According to DFT (r2SCAN), BCaGa9O18Zr in P63/m, #176 has a lattice thermal conductivity along the a axis at 300 K from the Boltzmann transport equation with r2SCAN of 2.59 W/m-K, a κ_lat,b (300 K, BTE, r2SCAN) of 2.59 W/m-K, a phonon thermal conductivity along the c axis at 300 K from r2SCAN Boltzmann transport calculations of 3.69 W/m-K, a phonon MFP at 50% of cumulative κL at 300 K from the Boltzmann transport equation with r2SCAN of 32.1 nm, a κL (avg., isotopically pure, 300 K, r2SCAN-BTE) of 3.00 W/m-K and a four-phonon contribution to the total scattering rate of heat-carrying phonons at 300 K (BTE, r2SCAN) of 6.5 %.
According to r2SCAN+U, pyrochlore Dy2O7V2 has a Curie point with 4f moments omitted of 60 K, a mean-field ordering temperature excluding 4f moments of 86 K, a paramagnetic Curie temperature θp with 4f moments omitted of 86 K, a magnon bandwidth of 59 meV, a spin-wave stiffness of 108 meV Å² and an exchange stiffness of 0.69 pJ/m.
At the DFT (r2SCAN) level, MgPt3Ti2 in Cmmm, #65 shows a formation energy from the elements of -1.0 eV atom⁻¹.
At the DFT (r2SCAN) level, VRh6Ge in P4/mmm shows an absorptive part ε2 of the interband dielectric function averaged from 800 to 2500 nm of 61.